First-principles data

With r²SCAN, we obtain for tetragonal NbV2Pd9 in I4/mmm a net moment per formula unit of 0.00 μB.

Calculations on YSiTe3 in R-3 with r²SCAN yield a net moment per formula unit of 0.00 μB.

With r2SCAN+U, we obtain for tetragonal Co2PaUO8 in I-4m2 a net moment per formula unit of 1.00 μB.

Calculations on tetragonal Zr4NiCu in I422 with r²SCAN yield a net moment per formula unit of 0.00 μB.

With r2SCAN+rVV10, we obtain for tetragonal CoTa4Te4 in P4/m a net moment per formula unit of 0.00 μB.

Calculations on hexagonal MoCo3 in P-6m2 with rVV10 (remark: other calculations of this phase find no net moment) yield a net moment per formula unit of 3.89 μB.

Calculations on tetragonal BaAu2Ge2 in I4/mmm with r²SCAN yield a net moment per formula unit of 0.00 μB.

With r2SCAN+rVV10, we obtain for orthorhombic Cu4HgTe4 in Immm a net moment per formula unit of 0.00 μB.